* monoclinic TaOI2 (C2/m), vacancy on the I sublattice (V_I), 4i site at (0.13, 0, 0.07), in equilibrium with the host's decomposition products: r2SCAN+rVV10 with HSE06 band edges (remark: further charges may be stable) formation energy with Fermi level at valence band top (charge +1) 0.36 eV
* monoclinic CsSe2 (C2/c): r2SCAN+rVV10 permittivity at 633 nm (ε1) 3.6, permittivity at 633 nm (ε2) 5.1
* tetragonal Au2NiAl (P4/mmm): DFT (r2SCAN) states at the Fermi level per eV per atom of its element (Au 5d) 0.12, states at the Fermi level per eV per atom of its element (Ni 3d) 0.86, states at the Fermi level per eV per atom of its element (Al 3p) 0.44
* hexagonal Ca2Mg2CuP3 (P6_3/mmc), temperature: 600 K: DFT (r2SCAN) lattice thermal conductivity within one 100 nm grain (a) 2.5 W/(m K), lattice thermal conductivity within one 100 nm grain (b) 2.5 W/(m K), lattice thermal conductivity within one 100 nm grain (c) 1.5 W/(m K)
* tetragonal Tl2V5O13 (I4mm): r2SCAN+U shifted to the HSE06 gap refractive index at long wavelengths 2.10, electronic permittivity 4.41, refractive index at 589 nm 2.26, birefringence at long wavelengths 0.095, birefringence at 589 nm 0.001, onset of direct absorption at 1 per μm 2.59 eV
* rhombohedral Pb3Zn2Te5 (R3m): optB88-vdW electron effective mass 0.16 m_e
* tetragonal Pd14AgSn (P4/mmm): DFT (r2SCAN) plasma frequency 4.28 eV, rms Fermi velocity 3.07 ×10⁵ m/s, resistivity times mean free path 9.80 ×10⁻¹⁶ Ω m², lowest plasma frequency 3.86 eV, highest plasma frequency 4.48 eV, resistivity times mean free path along best axis 9.10 ×10⁻¹⁶ Ω m²
* tetragonal YLa2O4Cl (P4/mmm): SOGGA (remark: doubtful) hole mass (harmonic mean over directions) 1.756 m_e
* tetragonal UPt2Si2 (I4/mmm): DFT (r2SCAN) (remark: doubtful: it includes the strain energy of another functional's geometry) formation energy -0.85 eV/atom
* UNp2TaN4 (P2/m): DFT (r2SCAN) calculated band gap with spin-orbit coupling 0.00 eV
* hexagonal ordered Hf0.5Ti0.5N (P6_3/mmc): DFT (r2SCAN) states at Fermi level with spin-orbit coupling 0.03 per eV per atom, cohesive energy with spin-orbit coupling 6.94 eV/atom
* (110) tetragonal CrTh2N4 surface (I4/mmm), without spin polarization: DFT (PBEsol) work function 3.48 eV
* hexagonal Cu3Rh (P6_3/mmc): DFT (r2SCAN) formation energy 0.04 eV/atom
* triclinic Co5CrO12 (P-1): r2SCAN+U+rVV10 shifted to the HSE06 gap calculated onset above band gap 0.30 eV, onset of direct absorption at 10 per μm 3.07 eV, direct absorption at 589 nm 0.00 per μm, efficiency of an ideal solar cell 0.5 μm thick by direct absorption 11.9 %
* orthorhombic Sc2ZrPd4Ge4 (Immm): DFT (r2SCAN) resistivity times mean free path along worst axis 24.8 ×10⁻¹⁶ Ω m²
* monoclinic C3H8N2O (P2_1/c): r2SCAN+rVV10 shifted to the HSE06 gap onset of direct absorption at 1 per μm 6.55 eV, calculated onset above band gap 0.06 eV, onset of direct absorption at 10 per μm 6.80 eV, direct absorption at 589 nm 0.00 per μm, efficiency of an ideal solar cell 0.5 μm thick by direct absorption 0.0 %
* SrCa2CuF8 (P-1): DFT (r2SCAN) vibrational free energy (50 K) 46 meV/atom, vibrational free energy (100 K) 43 meV/atom, vibrational free energy (200 K) 31 meV/atom, vibrational free energy (298 K) 9 meV/atom, vibrational free energy (600 K) -99 meV/atom, vibrational free energy (1000 K) -300 meV/atom
* rhombohedral Mg4CoPd2Ag (R-3m): WC (remark: not the ground state) magnetic moment 0.10 μB/atom
* cubic Ba2CrNbO6 (Fm-3m), Sc-for-Cr substitution (Sc_Cr), on 1 of 4 sublattice sites: rVV10 (remark: not the ground state) net spin moment of the cell 9 μB, largest spin moment on one atom 2.654 μB
* triclinic Ag2InAsS4 (P1): DFT (r2SCAN) (remark: signs depend on the cell's orientation) piezoelectric stress coefficient (e11) 0.93 C/m², piezoelectric stress coefficient (e12) -0.04 C/m², piezoelectric stress coefficient (e13) 0.28 C/m², piezoelectric stress coefficient (e14) 0.26 C/m², piezoelectric stress coefficient (e15) 0.48 C/m², piezoelectric stress coefficient (e16) 0.16 C/m²
* monoclinic ZrTi2Ni4As4 (Pm): DFT (r2SCAN) elastic constant (C46) 2.5 GPa
* monoclinic C14H21BrO3 (P2_1): r2SCAN+rVV10 shifted to the HSE06 gap refractive index at 589 nm (at 41° from a) 1.65, refractive index at 589 nm (along b) 1.69, refractive index at 589 nm (at 26° from c) 1.74
* tetragonal Ba10Bi4O3 (I4/mmm): r2SCAN+rVV10 unscreened plasma energy of free electrons 2.04 eV, least unscreened plasma energy over polarisations 1.00 eV, lowest plasmon 7.50 eV, sunlight absorbed by an opaque piece 68 %, daylight through a 10 nm film 50 %, width of hyperbolic range 0.00 eV
* rhombohedral zirconium ditelluride (ZrTe2) (R-3m): BEEF-vdW lowest optical phonon at the zone centre (negative if imaginary) 94.07 cm⁻¹
* rhombohedral NiMn15O32 (R-3m): r2SCAN+U energy above hull 81 meV/atom, density 4.43 g/cm³
* cubic cobalt antimony sulfide (CoSbS) (P2_13): DFT (r2SCAN) lowest optical phonon at the zone centre (negative if imaginary) 119.0 cm⁻¹, mean lattice thermal conductivity at 300 K 14.09 W/(m K), mean lattice thermal conductivity at 300 K with a single isotope of each element 14.23 W/(m K) [measured: CoSbS (phase not stated): thermal conductivity 9.6 W/(m K) (298 K)]
* Y2Pt8B (Amm2): DFT (r2SCAN) permittivity at 633 nm (ε1) -8.7, permittivity at 633 nm (ε2) 26
* ZrO2(101) [P4_2/nmc]/WN(0001) [P-6m2] interface: r2SCAN+rVV10 (remark: this method missed its lab check) static permittivity of the film's bulk crystal along the normal 49.9, electronic permittivity of the film's bulk crystal along the normal 5.11
* orthorhombic Al4NAs3 (Amm2), biaxially strained by +2% in the (010) plane: hybrid DFT (HSE06) (remark: without LO-TO splitting) highest zone-center phonon 561 cm-1
* trigonal BaPdIrO6 (P312): DFT (r2SCAN) hole mass (in the ab plane) 3.5 m_e
* monoclinic MnP4O11 (P2_1/c): r2SCAN+U nearest neighbours (P–O) 1.46 Å, nearest neighbours (Mn–O) 2.14 Å
* (11-20) hexagonal BaGaAl surface (P-6m2), 17.7 Å slab: vdW-DF-C09 calculated band gap 0.00 eV